Calculations on Sr3LaFe2Mo2O12 (space group P-4) (wavelength: 633, thickness: 10) with r²SCAN yield a redness (a*) of -8, a CIE 1976 colour parameter b* of -7, a CIE 1976 a,b chroma of 10, a planar-surface α_s of 71 %, a T_vis (daylight, 10 nm thick film) of 93 % and a hyperbolic bandwidth of 0.00 eV.